r2SCAN predicts that Ca2HfO4 [Pbam] has an isochoric heat capacity CV at T = 50 K of 16.8 J/(mol K), an isochoric heat capacity CV at T = 100 K of 53.9 J/(mol K), an isochoric heat capacity CV at T = 200 K of 112.0 J/(mol K), an isochoric heat capacity CV at T = 298 K of 139.3 J/(mol K), an isochoric heat capacity CV at T = 600 K of 164.5 J/(mol K) and an isochoric heat capacity CV at T = 1000 K of 170.8 J/(mol K). r2SCAN predicts that monoclinic Cu2Ag3Zn4 intermetallic [C2/m] has an energy above the ground-state hull of 66 meV atom⁻¹, a crystal binding energy relative to isolated atoms of 2.49 eV atom⁻¹, a density of states at the Fermi level of 0.23 per eV per atom, a bare Sommerfeld coefficient of 4.86 mJ/(mol K²) and a density ρ of 9.11 g/cm3. PET-OMAD-S (machine-learned potential) predicts that tetragonal Al5P3As2 [I-4m2] has a lowest optical phonon frequency at Γ (imaginary shown as negative) of 73.30 1/cm, a mean coefficient of linear thermal expansion at T = 300 K of 2.520 ×10⁻⁶ K⁻¹, a Grüneisen parameter at 300 K of 0.352, an isobaric heat capacity Cp at T = 300 K of 213.4 J/(mol K) and a S(298.15 K) of 250.7 J/(mol K). r²SCAN+rVV10 predicts that monoclinic mercury iridium chloride (HgIrCl6) [C2] has an energy above the ground-state hull of 0.0 meV atom⁻¹, a crystal binding energy relative to isolated atoms of 2.76 eV atom⁻¹, a density of states at the Fermi level of 0.59 per eV per atom, a bare Sommerfeld coefficient of 11.04 mJ/(mol K²), a density ρ of 5.05 g/cm3 and a ΔHf (incl. SOC) of -0.749 eV atom⁻¹. r²SCAN+rVV10 predicts that monoclinic C7H5KOS [C2/c] has a 50 K vibrational entropy of 32 J/(mol K), a 100 K vibrational entropy of 75 J/(mol K), a 200 K vibrational entropy of 146 J/(mol K), a 298 K vibrational entropy of 201 J/(mol K), a 600 K vibrational entropy of 344 J/(mol K) and a 1000 K vibrational entropy of 486 J/(mol K). r2SCAN predicts that Cu-doped Fe3Ga (Cu on 6/15 Fe sites) (remark: it fails the test of stability) has a relative formation volume ΔVf/V_elements of -9.55 %, a ΔHf of -0.0410 eV/atom and an energy above competing phases of 0.0730 eV/atom. PBEsol+DMFT predicts that orthorhombic CoPTe [Pmn21] has an electronic specific heat coefficient of 1.326 mJ/(mol K²). r²SCAN+rVV10 predicts that amorphous La0.46Si0.35Ti0.19O1.77 (remark: a learned potential made the glass) has a vibrational contribution to the entropy at 300 K of 2.39 k_B per atom and a zero point energy EZP of 75.6 meV atom⁻¹.